cubic Ag3VTe4 (No. 215)
functional: DFT-LDA
volume of the unit cell: 234.7 Å³
number of atoms in the cell: 8
volume per atom: 29.34 Å³

θ-alumina (No. 12)
functional: CHGNet 0.3.0+D3(BJ) (machine-learned potential)
volume of the conventional unit cell: 188.9 Å³
number of formula units Z: 4